DFT results

Task: estimate the r²SCAN result for Ni2IrZn3 [P-3m1].
Answer: hyperbolic bandwidth 0.00 eV and mean imaginary part of the interband dielectric function from 800 to 2500 nm 36

Q: What does r²SCAN give for Sc6PdCu5 [Cmmm]?
A: The hyperbolic bandwidth is 0.00 eV and the mean imaginary part of the interband dielectric function from 800 to 2500 nm is 21.

Task: estimate the r²SCAN result for Sr2AuZn4Ga3 [P-4m2].
Answer: hyperbolic bandwidth 0.00 eV and mean imaginary part of the interband dielectric function from 800 to 2500 nm 36

Q: What does r²SCAN give for gold arsenide (Au5As) [Amm2]?
A: The hyperbolic bandwidth is 0.00 eV and the mean imaginary part of the interband dielectric function from 800 to 2500 nm is 55.

Q: What does r²SCAN give for the Sc-Mg-Ir-In compound Sc5Mg2Ir2In [P4/mbm]?
A: The hyperbolic bandwidth is 0.00 eV and the mean imaginary part of the interband dielectric function from 800 to 2500 nm is 36.

Task: estimate the r²SCAN result for La2Zn2Ga [C2/m].
Answer: hyperbolic bandwidth 0.00 eV and mean imaginary part of the interband dielectric function from 800 to 2500 nm 41

Task: estimate the r2SCAN+rVV10 result for Y2Te5 [Cmcm].
Answer: hyperbolic bandwidth 1.74 eV and mean imaginary part of the interband dielectric function from 800 to 2500 nm 10

Task: estimate the r²SCAN result for ordered Sr0.25Ca0.75Ag [Pmm2].
Answer: hyperbolic bandwidth 0.00 eV and mean imaginary part of the interband dielectric function from 800 to 2500 nm 27

Q: What does r²SCAN give for the Sr-Ag-In-Al compound Sr2Ag3InAl4 [P-4m2]?
A: The hyperbolic bandwidth is 0.00 eV and the mean imaginary part of the interband dielectric function from 800 to 2500 nm is 31.

Task: estimate the r²SCAN result for the Sr-Ca-Zn-Ga compound Sr2CaZn4Ga3 [P-4m2].
Answer: hyperbolic bandwidth 0.00 eV and mean imaginary part of the interband dielectric function from 800 to 2500 nm 29

Q: What does r²SCAN give for magnesium platinum silicide (MgPtSi) [Pnma]?
A: The hyperbolic bandwidth is 0.00 eV and the mean imaginary part of the interband dielectric function from 800 to 2500 nm is 39.

Q: What does r²SCAN give for SrRhSn4 [Cmcm]?
A: The hyperbolic bandwidth is 0.00 eV and the mean imaginary part of the interband dielectric function from 800 to 2500 nm is 49.